Simulation summary

Compound; Symmetry; Case; Theory; Remark; Result
CaIrPd; Imma; cell parameters taken from CaIrNi; DFT-r2SCAN; -; "reflectance at 589 nm 66.41 %; index of refraction at 589 nm 2.489; imaginary refractive index (589 nm) 4.179; index of refraction at 193 nm 1.188; imaginary refractive index (193 nm) 1.583"
SrP3; C2/m; -; DFT-PBEsol; -; "reflectance at 589 nm 40.02 %; index of refraction at 589 nm 4.125; imaginary refractive index (589 nm) 1.114; index of refraction at 193 nm 1.688; imaginary refractive index (193 nm) 2.470"
Ca2MoO4; Cmce; P = 8 GPa; DFT-r2SCAN; doubtful: two programs disagree under PBEsol; "reflectance at 589 nm 0.437 %; index of refraction at 589 nm 1.063"
Ti6Al2O; P-3m1; P = 6 GPa; TASK; -; "reflectance at 589 nm 53.74 %; index of refraction at 589 nm 3.255; imaginary refractive index (589 nm) 3.169; index of refraction at 193 nm 1.420; imaginary refractive index (193 nm) 1.951"
Zr2Ru6C; Fm-3m; -; LAK; -; "reflectance at 589 nm 48.83 %; index of refraction at 589 nm 3.968; imaginary refractive index (589 nm) 2.518; index of refraction at 193 nm 1.459; imaginary refractive index (193 nm) 2.771"
Ca2SnBiO6; R3; -; DFT-PBEsol; -; "reflectance at 589 nm 20.94 %; index of refraction at 589 nm 2.374; imaginary refractive index (589 nm) 0.792; index of refraction at 193 nm 2.469; imaginary refractive index (193 nm) 1.015"
MgTiCdGa; Pmmm; -; vdW-DF2; -; "reflectance at 589 nm 53.03 %; index of refraction at 589 nm 3.869; imaginary refractive index (589 nm) 3.040; index of refraction at 193 nm 0.385; imaginary refractive index (193 nm) 2.110"
Ta7Ni; I4/mmm; cell parameters taken from V7Ni; DFT-PBEsol; -; "reflectance at 589 nm 71.78 %; index of refraction at 589 nm 4.055; imaginary refractive index (589 nm) 5.650; index of refraction at 193 nm 2.339; imaginary refractive index (193 nm) 2.700"
TaPd2Ni; I4/mmm; -; BEEF-vdW; -; "reflectance at 589 nm 58.32 %; index of refraction at 589 nm 4.837; imaginary refractive index (589 nm) 3.514; index of refraction at 193 nm 1.006; imaginary refractive index (193 nm) 2.406"
SbTeSe3; P2_1/m; P = 1.5 GPa; r²SCAN+D4; doubtful: the cell's symmetry or starting geometry may have kept it from a lower structure; "reflectance at 589 nm 40.77 %; index of refraction at 589 nm 2.846; imaginary refractive index (589 nm) 2.105; index of refraction at 193 nm 1.196; imaginary refractive index (193 nm) 1.704"
Fe5Al3; Cmmm; [001] axis strained uniaxially by +1.5%; DFT-r2SCAN; doubtful: it relaxed to a cell whose proportions differ from the given one's by over 8%; "reflectance at 589 nm 50.23 %; index of refraction at 589 nm 2.970; imaginary refractive index (589 nm) 2.848; index of refraction at 193 nm 1.859; imaginary refractive index (193 nm) 2.029"
Hf6Ga2B; P4/mmm; -; DFT-PBEsol; -; "reflectance at 589 nm 50.21 %; index of refraction at 589 nm 3.895; imaginary refractive index (589 nm) 2.707; index of refraction at 193 nm 1.339; imaginary refractive index (193 nm) 2.176"